1. strontium magnesium palladium germanide (SrMgPdGe2) (I-4m2), [100], [001] shear strain component = +3%: PBEsol lowest zone-center optical phonon frequency (negative if imaginary) 87.47 cm^-1
2. HfTaIn4 (P4/mmm): r²SCAN lowest zone-center optical phonon frequency (negative if imaginary) 63.09 cm^-1
3. GdTaO4 (P2/c), +3% shear strain between [010] and [100]: PET-OMat-S (machine-learned potential) lowest zone-center optical phonon frequency (negative if imaginary) 95.61 cm^-1
4. RbHgScF6 (P312): r²SCAN lowest zone-center optical phonon frequency (negative if imaginary) 41.10 cm^-1, orientationally averaged electronic relative permittivity εr,∞ 2.141, direction-averaged n(0) 1.463, birefringence n∥ − n⊥ relative to the optic axis -0.104
5. In-Sn-Pb compound In2SnPb (I-4m2), under uniaxial strain of +2% in the [010] direction, other dimensions fixed: PET-OMAD-S (machine-learned potential) (remark: doubtful: it relaxed to a cell whose proportions differ from the given one's by over 8%) lowest zone-center optical phonon frequency (negative if imaginary) 44.63 cm^-1
6. BaAl2O4 (Ama2), +2% biaxial strain in the (001) plane, other dimensions held: r²SCAN lowest zone-center optical phonon frequency (negative if imaginary) 30.92 cm^-1, orientationally averaged electronic relative permittivity εr,∞ 2.843, direction-averaged n(0) 1.686 [observed: unstrained BaAl2O4 (P63): refractive index = 1.683 (at 589 nm)]
7. zinc tin bromide (ZnSnBr6) (R-3): r²SCAN lowest zone-center optical phonon frequency (negative if imaginary) 35.28 cm^-1
8. Zr-Sc-Sn compound ZrSc7Sn4 (I-42m): r²SCAN lowest zone-center optical phonon frequency (negative if imaginary) 85.40 cm^-1